Computed values

| Compound | Theory | Remark | Refractive index at 1550 nm |
|---|---|---|---|
| melt-quenched amorphous As16Ga7Sb18Se59 | r2SCAN with HSE06's shift | a learned potential made the glass | 2.970 |
| melt-quenched amorphous Ge39S38Sb23 | r2SCAN with HSE06's shift | a learned potential made the glass | 4.017 |
| melt-quenched amorphous Ge30Sb16Se6Te48 | r2SCAN with HSE06's shift | a learned potential made the glass | 4.677 |
| melt-quenched amorphous As35Se5Te60 | r2SCAN with HSE06's shift | a learned potential made the glass | 4.391 |
| amorphous Ge15As12In7Se66 | r2SCAN with HSE06's shift | a learned potential made the glass | 2.538 |
| melt-quenched amorphous Ge43Se33Te24 | r2SCAN with HSE06's shift | a learned potential made the glass | 3.785 |
| melt-quenched amorphous Ge33Sb20Se47 | r2SCAN with HSE06's shift | a learned potential made the glass | 3.877 |
| melt-quenched amorphous Ge42Se58 | r2SCAN with HSE06's shift | a learned potential made the glass | 2.886 |
| melt-quenched amorphous Sb40Se31Te29 | r2SCAN with HSE06's shift | a learned potential made the glass | 4.249 |
| melt-quenched amorphous Ge18S23Sb42Te17 | r2SCAN with HSE06's shift | a learned potential made the glass | 4.629 |